Calculated properties

Task: estimate the r²SCAN+rVV10 result for Y6IrTe5 [C2/m].
Answer: bulk modulus 55 GPa

Task: estimate the r²SCAN+rVV10 result for BiCdSe2I [C2/m].
Answer: ΔE_hull 3 meV per atom, E_coh 2.73 eV/atom, ρ 6.91 g/cm³ and ΔEf with SOC -0.529 eV/atom

Task: estimate the r2SCAN meta-GGA result for LaCuAl2Si [I4mm].
Answer: intraband plasma frequency 3.16 eV, root mean square (RMS) electron velocity on the Fermi surface 5.15 ×10⁵ m/s, electrical resistivity times electron MFP 27.4 ×10⁻¹⁶ Ω m², lowest Drude plasma frequency 2.41 eV, largest principal plasma frequency 3.48 eV and product of resistivity and electron mean free path along the most favourable axis 23.5 ×10⁻¹⁶ Ω m²

Q: What does r2SCAN meta-GGA give for Ti3NbGa2 [P-3m1]?
A: The magnitude of the Ga quadrupole coupling constant is 8.46 MHz and the frequency of the uppermost Ga NQR line is 4.23 MHz.

Q: What does PBEsol+DMFT give for monoclinic AlNbO4?
A: The largest long-lived d-shell local moment in the paramagnetic state is 0.000 μ_B and the largest equal-time local magnetic moment of any d shell is 1.373 μ_B.

Task: estimate the HSE06 hybrid DFT result for AuNiIn [F-43m] (on the lattice of AuAgIn).
Answer: calculated band-gap energy 0.00 eV

Task: estimate the r²SCAN shifted to the HSE06 gap result for Ga4AsP3 [P-43m].
Answer: long-wavelength refractive index 3.05, optical permittivity ε_opt 9.30, refractive index at a wavelength of 589 nm 3.39, optical absorption edge at 1 μm⁻¹ (direct transitions only) 2.42 eV, calculated energy difference ΔE (absorption onset minus band gap) 0.48 eV and optical absorption edge at 10 μm⁻¹ (direct transitions only) 3.18 eV

Q: What does r2SCAN meta-GGA give for Mn2OSe [I-42d] (on the lattice of Zn2OSe) (remark: without LO-TO splitting)?
A: The highest Γ-point phonon frequency is 540 cm-1.

Q: What does r²SCAN+rVV10 with HSE06 band edges give for P42/mnm Bi2MgO6(101) on R-3 ZnPdF6(01-12)?
A: The hole barrier from Bi2MgO6 into ZnPdF6 is 0.726 eV and the electron barrier from ZnPdF6 into Bi2MgO6 is -2.11 eV.

Q: What does r²SCAN and r²SCAN+rVV10 give for MgCd4Te5 [R3m]?
A: The ordinary index of refraction no (E ⊥ c) is 2.632 and the n (E ∥ c) is 2.607.

Q: What does r2SCAN meta-GGA give for Ti4FeAl2O [P-3m1]?
A: The volume scaling exponent of the magnetic moment is 2.13 and the bulk modulus (K) is 136 GPa.

Task: estimate the PET-OMat-S (machine-learned potential) result for Ba2Ca4AlPb [P-1].
Answer: bulk modulus 20 GPa

Task: estimate the r2SCAN meta-GGA result for LaInS3 [P21/m].
Answer: CBM effective mass 0.66 mₑ

Task: estimate the r2SCAN meta-GGA result for TiNiSi-type TiPtGe.
Answer: Vzz(Ti) -1.61 ×10²¹ V/m², EFG asymmetry parameter η at the Ti site 0.14, magnitude of the Ti quadrupole coupling constant 9.62 MHz, frequency of the uppermost Ti NQR line 2.06 MHz, Vzz(Ge) 2.91 ×10²¹ V/m² and EFG asymmetry parameter η at the Ge site 0.43

Task: estimate the r²SCAN+U result for SrMg14FeO16 [Pmmm].
Answer: max. phonon frequency 798 cm-1, highest LO phonon frequency at Γ 745 cm-1, average phonon frequency 361 cm-1, equivalent Debye temperature for the first phonon frequency moment 692 K, widest gap in the phonon density of states 9 cm-1 and ZPE 67.1 meV per atom

Q: What does r2SCAN meta-GGA give for Y2IrAuIn4 [Amm2]?
A: The reflectance at 450 nm is 50 %, the reflectance at 550 nm is 53 %, the reflectance at 633 nm is 56 % and the reflectance at 650 nm is 56 %.